Calculated properties

Ge (001) covered by WIr was studied in r2SCAN with HSE06 band edges (remark: this method failed its lab check), where its electron barrier equals 0.61 eV and its hole barrier equals 0.04 eV.
Within DFT-r2SCAN, barium cobalt lithium nitride (Ba₂CoLiN) (#123) (on the lattice of Ba2CoAgN) is found to have an elastic constant C33 of 215.0 GPa, an elastic constant C44 of 17.95 GPa, a Poisson's ratio (Hill average) of 0.277, a longitudinal speed of sound in a polycrystal of 4.196 km/s, a transverse speed of sound in a polycrystal of 2.329 km/s and an elastic Debye temperature of 268.8 K.
Within DFT-r2SCAN, the (2 0 1̄) surface of europium osmium boride (Eu₂Os₃B₅) (#5) (terminated by half a plane of B over Eu) is found to have a work function of 2.41 eV.
Within DFT-r2SCAN, Na3Cr3TiSe8 (R-3m) is found to have an electron mass (in the ab plane) of 0.59 m_e and an electron mass (along c) of 32 m_e.
rubidium manganese indium bromide (Rb₂MnInBr₆) (#225) was studied in r2SCAN+U+rVV10, where its net moment equals 0.00 μB/atom.
Within DFT-r2SCAN, Ag₂Au₃Ga intermetallic (#15) is found to have an interband ε2 (3 eV) of 6.4 and an interband ε2 (5 eV) of 4.4.
Within DFT-r2SCAN, cesium calcium tantalum chloride (Cs₂CaTa₆Cl₁₈) (#148) is found to have a gap slope with pressure of -17.1 meV/GPa, a calculated gap slope with log volume of 0.39 eV, a calculated least direct gap slope with log volume of 0.69 eV and a hydrostatic bulk modulus of 22.5 GPa.
Sc5ZrIr4 (P4/mmm) was studied in DFT-r2SCAN, where its unscreened plasma energy of free electrons equals 3.44 eV, its least unscreened plasma energy over polarisations equals 2.29 eV, its lowest plasmon equals 13.33 eV, its plasmonic quality −ε1/ε2 at 633 nm equals 0.45, its sunlight absorbed by an opaque piece equals 38 % and its daylight through a 10 nm film equals 32 %.
Within DFT-r2SCAN, silver bismuth oxide (AgBi₂O₄) (#130) (at 300 K) is found to have a frequency below which heat is carried in 100 nm grains (50%) of 40 cm-1 and a frequency below which heat is carried in 100 nm grains (90%) of 214 cm-1.
Mn₅Pt₆Ga intermetallic (#71) was studied in DFT-r2SCAN, where its sizes of spin moments (with spin-orbit coupling, Mn) equals 4.02 μB and its net spin moment (with spin-orbit coupling) equals 4.26 μB per formula unit.
Within r2SCAN shifted to the HSE06 gap, TiNa₂Te₃O₁₂ (#12) is found to have a refractive index at long wavelengths of 1.85, an electronic permittivity of 3.41, a refractive index at 589 nm of 1.90, a birefringence at long wavelengths of 0.085, a birefringence at 589 nm of 0.104 and a Abbe number of 23.
Within DFT-HSE06, FrRb2TaO4 (I-42m) is found to have a calculated smallest direct gap of 4.730 eV.
Within DFT-HSE06, the (0 0 1) surface of indium gallium sulfide (InGaS₂) (#15) (11.9 Å film) is found to have a surface ionization energy of 5.30 eV.
The hafnium self-interstitial in calcium hafnium oxide (Ca₂HfO₄) (#55) was studied in r2SCAN with HSE06 band edges (remark: further charges may be stable), where its unpaired electrons (charge +4) equals 0.00, its unpaired electrons (charge +2) equals 0.00 and its unpaired electrons (charge +1) equals 1.
Within DFT-HSE06, francium manganese oxide (FrMn₂O₄) (#2) is found to have a calculated band gap of 1.67 eV.
Within DFT-PBEsol, FeNaSO₄F (#2) is found to have a largest spin moment on one atom of 3.376 μB.
Within DFT-PBEsol, sodium thallium zinc sulfide (NaTlZnS₂) (#12) is found to have a lowest optical phonon at the zone centre (negative if imaginary) of 30.96 cm⁻¹, a mean electronic relative permittivity of 6.299 and a long-wavelength refractive index (mean over directions) of 2.510.
Within DFT-r2SCAN, the (1 0 1) surface of yttrium iridium silicide (YIrSi) (#62) is found to have a work function of 2.88 eV.
PrRhSn (P-62m) was studied in DFT-r2SCAN, where its reflectance (450 nm) equals 46 %, its reflectance (550 nm) equals 55 %, its reflectance (633 nm) equals 47 % and its reflectance (650 nm) equals 46 %.
Within MVS, Cu3AsSe4 (P-43m) (-2% uniaxial strain along [001]) is found to have a density of states within about 0.2 eV of the Fermi level of 0.301 states/eV per atom.
Within DFT-r2SCAN, barium rhodium phosphide (BaRh₁₂P₆) (#166) is found to have a colour CIELAB (L*) of 75, a colour CIELAB (a*) of 0.00, a colour CIELAB (b*) of 1 and a colour CIELAB (C*) of 1.
Within DFT-r2SCAN, K₃Bi₂P₃O₁₂ (#15) is found to have an electron density of states mass of 2.9 m_e, an effective density of conduction states at 300 K of 1.2e+20 per cm³, a distance to the next conduction band of 0.00 eV, a hole mass of 6.1 m_e, a hole density of states mass of 7.4 m_e and an effective density of valence states at 300 K of 5.1e+20 per cm³.
Ba3HfTi2N6 (P4/nmm) was studied in DFT-r2SCAN, where its bulk modulus equals 110 GPa.
Within DFT-HSE06, titanium gallium silicide (TiGaSi) (#63) (+0.8% uniaxial strain along [010]) (remark: without LO-TO splitting) is found to have a top optical phonon of 401 cm-1.
Holes in BaAu2(SO4)4 (C2/m) was studied in HSE06 + SOC (remark: The holes are so heavy that they may hop rather than move in bands, which the calculation assumes), where its Seebeck coefficient at 600 K (doping 1e+18 per cm³) equals 784 μV/K, its Seebeck coefficient at 600 K (doping 1e+19 per cm³) equals 586 μV/K, its Seebeck coefficient at 600 K (doping 1e+20 per cm³) equals 386 μV/K and its Seebeck coefficient at 600 K (doping 1e+21 per cm³) equals 180 μV/K.
Within DFT-r2SCAN, CaHgS₂O₈ (#164) is found to have a nearest neighbours (S–O) of 1.46 Å, a nearest neighbours (Hg–O) of 2.34 Å and a nearest neighbours (Ca–O) of 2.47 Å.
Within DFT-r2SCAN, holmium cobalt germanide (HoCo₂Ge₂) (#139) is found to have a shear modulus of 73.4 GPa, a Young's modulus of 185 GPa, a Poisson ratio of 0.26, a density of 9.13 g/cm³, a hydrostatic bulk modulus of 126 GPa and a universal anisotropy index of 0.12.
strontium silver oxide (SrAgO₂) (#123) was studied in SevenNet-l3i5 (machine-learned potential), where its volume equals 15.5 Å³/atom.
AuPt₂ intermetallic (#164) (on the lattice of IrPt2) was studied in WC, where its density of states within about 0.2 eV of the Fermi level equals 1.192 states/eV per atom and its mean Fermi velocity equals 4.143 10⁵ m/s.
Within PBEsol+DMFT, vanadium iron boride (VFe₂B₄) (#71) is found to have a largest lasting moment of a d shell in the paramagnet of 0.804 μB, a largest instantaneous moment of a d shell of 1.837 μB and a mass enhancement of the quasiparticles of 2.278.
Within SevenNet-l3i5 (machine-learned potential), ZrAuHg₄ intermetallic (#191) is found to have a shear modulus (Hill average) of 7.49 GPa, a Young's modulus (Hill average) of 21.75 GPa, an elastic constant C11 of 88.71 GPa, an elastic constant C12 of 77.36 GPa, an elastic constant C13 of 60.49 GPa and an elastic constant C33 of 109.8 GPa.
Ca2RhPdP2 (Pmc21) was studied in DFT-r2SCAN, where its resistivity times mean free path along worst axis equals 32.7 ×10⁻¹⁶ Ω m².